Simulation summary

formula	symmetry	system	method	result
Y5Fe2Ni	P3m1	double counting: fixed, bands: pbesol, kelvin: 600	PBEsol+DMFT at 600 K with a fixed double counting	magnetic-ion character at the poorer band edge in DMFT, set to 0 if gapless or if a wide band determines the gap 0.00 %; electronic heat capacity coefficient by DMFT 48 mJ/(mol K²)
Ti2Cu	Fmmm	-	PBEsol+DMFT	Sommerfeld constant 3.903 mJ/(mol K²)
LaScAu4	P4/mmm	-	r2SCAN	energy above the hull (EAH) 87 meV per atom; cohesive energy 4.40 eV atom⁻¹; DOS at the Fermi level 0.45 per eV per atom; bare Sommerfeld coefficient 6.42 mJ/(mol K²); ρ_calc 12.82 g/cm^3; energy of formation including the spin-orbit interaction -0.799 eV atom⁻¹
La3In4Ge	I4/mcm	-	r2SCAN	energy above the hull (EAH) 10 meV per atom; cohesive energy 3.89 eV atom⁻¹; DOS at the Fermi level 0.72 per eV per atom; bare Sommerfeld coefficient 13.52 mJ/(mol K²); ρ_calc 6.87 g/cm^3
La8CSe4S3	R-3m	-	r2SCAN+rVV10	energy above the hull (EAH) 0.0 meV per atom; cohesive energy 5.96 eV atom⁻¹; DOS at the Fermi level 0.44 per eV per atom; bare Sommerfeld coefficient 16.6 mJ/(mol K²); ρ_calc 6.07 g/cm^3
Zr2VMo2	R-3m	-	PBEsol+DMFT	Sommerfeld constant 17.085 mJ/(mol K²)
FeCo2AlC	P4/mmm	-	r2SCAN	energy above the hull (EAH) 256 meV per atom; cohesive energy 5.12 eV atom⁻¹; DOS at the Fermi level 0.32 per eV per atom; bare Sommerfeld coefficient 3.80 mJ/(mol K²); ρ_calc 6.82 g/cm^3
Mo4W5	P-3m1	-	PBEsol+DMFT	Sommerfeld constant 11.106 mJ/(mol K²)
MgIn8Sn2	P4/mmm	-	r2SCAN	cohesive energy 2.43 eV atom⁻¹; DOS at the Fermi level 0.44 per eV per atom; bare Sommerfeld coefficient 11.3 mJ/(mol K²); ρ_calc 6.58 g/cm^3; energy of formation including the spin-orbit interaction 0.060 eV atom⁻¹
Ti2Ni2In	P42/mnm	-	r2SCAN	energy above the hull (EAH) 0.0 meV per atom; cohesive energy 4.66 eV atom⁻¹; DOS at the Fermi level 0.63 per eV per atom; bare Sommerfeld coefficient 7.40 mJ/(mol K²); ρ_calc 7.40 g/cm^3
Ba6PtAu2O	P2_1/c	-	r2SCAN	energy above the hull (EAH) 55 meV per atom; cohesive energy 3.80 eV atom⁻¹; DOS at the Fermi level 0.57 per eV per atom; bare Sommerfeld coefficient 13.5 mJ/(mol K²); ρ_calc 6.74 g/cm^3; energy of formation including the spin-orbit interaction -1.029 eV atom⁻¹
manganese(IV) selenite (Mn(SeO3)2)	P2_1/c	-	r2SCAN, quasi-harmonic to first order, at constant pressure, with the electrons' part, if any	r2SCAN isobaric heat capacity at 300 K 162.9 J/(mol K)